Sr2MgMoO6 (strontium magnesium molybdate) [#87], substitutional Li on the Sr site (Li_Sr) | r2SCAN with HSE06 band edges (remark: further charges may be stable) | unpaired electrons (charge +2) 1 | unpaired electrons (charge -1) 0.00
CdGeN2 (cadmium germanium nitride) [#122], missing Cd atom (v_Cd) | r2SCAN with HSE06 band edges | unpaired electrons (charge -1) 1 | unpaired electrons (charge -2) 0.00
Na8Ga2O7 [#14], missing O atom (v_O), on the 4e position, fractional coordinates 0.04, 0.65, 0.61 | r2SCAN with HSE06 band edges (remark: further charges may be stable) | unpaired electrons (charge +2) 0.00 | unpaired electrons (charge +1) 1 | unpaired electrons (charge 0) 0.00
La2Si2O7 (lanthanum disilicate) [#1], substitutional C on the O site (C_O), 1a site at (0.56, 0.63, 0.11) | r2SCAN with HSE06 band edges | unpaired electrons (charge +4) 0.00 | unpaired electrons (charge +2) 0.00 | unpaired electrons (charge +1) 1 | unpaired electrons (charge 0) 0.00 | unpaired electrons (charge -1) 1 | unpaired electrons (charge -2) 0.00
Sr2Bi2O5 [#11], substitutional Li on the Sr site (Li_Sr), on the 2e position, fractional coordinates 0.11, 0.25, 0.15 | r2SCAN with HSE06 band edges (remark: further charges may be stable) | unpaired electrons (charge 0) 1 | unpaired electrons (charge -1) 0.00
P2O5 (phosphorus pentoxide) [#43], substitutional N on the O site (N_O), 16b site (0.07, 0.36, 0.47) | r2SCAN with HSE06 band edges (remark: further charges may be stable) | unpaired electrons (charge 0) 1 | unpaired electrons (charge -1) 0.00
Na2HgO2 [I4/mmm], interstitial O | r2SCAN with HSE06 band edges | unpaired electrons (charge 0) 0.00 | unpaired electrons (charge -1) 1 | unpaired electrons (charge -2) 0.00
zinc silicate-III [#62], substitutional Eu on the Zn site (Eu_Zn) | r2SCAN with HSE06 band edges | unpaired electrons (charge +1) 6 | unpaired electrons (charge 0) 7
geikielite (magnesium titanate), substitutional Nb on the Ti site (Nb_Ti) | r2SCAN with HSE06 band edges | unpaired electrons (charge +1) 0.00 | unpaired electrons (charge 0) 1
Al4SiO8 [#12], substitutional Mg on the Al site (Mg_Al), Wyckoff position 4i (0.24, 0, 0.64) | r2SCAN with HSE06 band edges (remark: further charges may be stable) | unpaired electrons (charge 0) 1 | unpaired electrons (charge -1) 0.00
M-yttrium tantalate [#15], substitutional Co on the Ta site (Co_Ta) | r2SCAN with HSE06 band edges | unpaired electrons (charge +3) 5 | unpaired electrons (charge +1) 3 | unpaired electrons (charge 0) 4 | unpaired electrons (charge -1) 5 | unpaired electrons (charge -2) 4 | unpaired electrons (charge -3) 3
SrMgB2O5 [P21/c], Be on B's site, site 4e at 0.18 0.09 0.43 | r2SCAN with HSE06 band edges | unpaired electrons (charge +1) 0.00 | unpaired electrons (charge 0) 1 | unpaired electrons (charge -1) 0.00
Ag2Ga2Se3S [#5], substitutional N on the Se site (N_Se), Wyckoff position 4c at (0.24, 0.24, 0.27) | r2SCAN with HSE06 band edges | unpaired electrons (charge 0) 1 | unpaired electrons (charge -1) 0.00
Bi2Mo3O12 [P21/c], Bi vacancy, site 4e at 0.09 0.13 0.42 | r2SCAN with HSE06 band edges (remark: further charges may be stable) | unpaired electrons (charge +3) 0.00 | unpaired electrons (charge +2) 1 | unpaired electrons (charge +1) 2 | unpaired electrons (charge -3) 0.00
NaLi2CuBr4 [#121], H at an interstitial site (H_i) | r2SCAN+rVV10 with HSE06 band edges | unpaired electrons (charge +1) 0.00 | unpaired electrons (charge 0) 1 | unpaired electrons (charge -1) 0.00
WMoSe4 [Cmm2], Mo vacancy | r2SCAN+rVV10 with HSE06 band edges (remark: further charges may be stable) | unpaired electrons (charge 0) 0.00 | unpaired electrons (charge -1) 1